Within SevenNet-l3i5 (machine-learned potential), In₁₂Fe (Im3̄) is found to have a bulk elastic modulus of 38 GPa. Within PBEsol, Bi₂ScNaO₆ (R3) is found to have a bulk elastic modulus of 103 GPa. Within PBEsol, Al₃Ga₂As₂Sb₃ (R3m) is found to have a bulk elastic modulus of 58 GPa. Ga₁₂BaO₁₉ (P6₃mc) was studied in r²SCAN, where its bulk elastic modulus equals 186 GPa. Pt₃Fe₃Ti₂ (Pmmm) was studied in MACE-MPA-0 (machine-learned potential), where its bulk elastic modulus equals 201 GPa. GaHf₄Si₃ (Pmm2) was studied in r²SCAN, where its bulk elastic modulus equals 153 GPa. RuMg₅ (C2/m) was studied in r²SCAN, where its bulk elastic modulus equals 53 GPa. CdBeSe₂ (Pmn2₁) was studied in PBEsol, where its bulk elastic modulus equals 61 GPa. Within HSE06, Ni₂CaGeSi (P4/nmm) (same cell size and shape as CaPt₂GeSi) is found to have a bulk elastic modulus of 28 GPa. TiGeTe (P4/nmm) was studied in r²SCAN+rVV10, where its bulk elastic modulus equals 52 GPa. Within LDA, Pd₂HfMg (Fm3̄m) is found to have a bulk elastic modulus of 154 GPa. Within r²SCAN+rVV10, double perovskite NbInBa₂O₆ is found to have a bulk elastic modulus of 162 GPa. MgS₂ (Pa3̄) was studied in r²SCAN, where its bulk elastic modulus equals 68 GPa. Within r²SCAN, Al₅Zr₃ (Cmcm) is found to have a bulk elastic modulus of 112 GPa. Within r²SCAN+U, Ni2Mn3Sb(PO4)6 (P1) is found to have a bulk elastic modulus of 135 GPa. Y₄CaS₆ (Cmcm) was studied in r²SCAN, where its bulk elastic modulus equals 74 GPa. Within r²SCAN, delafossite AlAgO₂ (R3̄m) is found to have a bulk elastic modulus of 174 GPa. Within r²SCAN+U+rVV10, MnCuCl₃ (R3̄) is found to have a bulk elastic modulus of 31 GPa. Within r²SCAN+U, Ti₂Li₃O₅ (Immm) is found to have a bulk elastic modulus of 152 GPa. Within r²SCAN+rVV10, rock salt LaSe is found to have a bulk elastic modulus of 76 GPa. As measured, LaSe (Fm-3m) has a bulk modulus of 74 GPa. Ga₂ZnMg (Pnma) was studied in r²SCAN, where its bulk elastic modulus equals 66 GPa. Within r²SCAN, Sr3Al2Sn2 (Immm) is found to have a bulk elastic modulus of 39 GPa. Within r²SCAN, Pt₂MoSi₃ (Pmc2₁) is found to have a bulk elastic modulus of 208 GPa. Within r²SCAN, Al₃Ag₅La₂ (P4̄m2) is found to have a bulk elastic modulus of 75 GPa.